r2SCAN shifted to the HSE06 gap predicts that Au3PoO6 (No. 12) has a calculated E_onset − E_g of 0.10 eV, an E_onset (direct absorption, α = 10/μm) of 1.12 eV and an ideal solar cell efficiency for a 0.5 μm thick absorber with direct absorption only of 29.3 %.